Computed values

Calculations on trigonal MgCdMn4Te6 (P3m1, #156) (cell parameters taken from MgCdZn4Te6) with DFT-PBEsol yield a net magnetization of 1.63 μB/atom.
Calculations on tetragonal Cd2SnSiP4(001) (I-4, #82) (outermost layer a half layer of P, subsurface CdSn, from the bulk band edges) with DFT (r2SCAN) yield a surface ionization energy of 5.54 eV.
With DFT (r2SCAN), we obtain for tetragonal Hf7Bi (I4/mmm, #139) an unscreened Drude plasma energy of 2.98 eV, a lowest principal unscreened plasma frequency of 2.60 eV, a lowest-energy plasmon of 16.83 eV, an absorptance averaged over the solar spectrum in the opaque limit of 42 %, a luminous transmittance T_lum for a 10 nm thin film of 24 % and a bandwidth of hyperbolic dispersion of 0.00 eV.
Calculations on hexagonal tungsten tetraboride (P63/mmc, #194) with r²SCAN, with independent particles yield an Im(ñ) of the film at 193 nm of 1.70 and a n (film, λ = 193 nm) of 2.72.
With r²SCAN with HSE06 band edges, we obtain for a C-for-O substitution in rhombohedral RbTmO2 (R-3m, #166) (remark: further charges may be stable) a ZPL position for electron capture by a center of charge +1 of 3.08 eV.
Calculations on CuPd(110) on top of corundum-type Al2O3(01−12) with r²SCAN+rVV10 yield a metal–substrate distance of 2.11 Å.
With DFT (r2SCAN), we obtain for monoclinic Bi2GaAlO6 (P21/c, #14) a C11 of 316 GPa, a C12 of 127 GPa, a C13 of 158 GPa, a C22 of 267 GPa, a C23 of 130 GPa and a C33 of 289 GPa.
With hybrid DFT (HSE06), we obtain for a missing O atom next to an interstitial H atom in hexagonal lanthanum oxide (remark: the atom fills the vacancy) a total spin moment for q = +1 of 0 Bohr magnetons.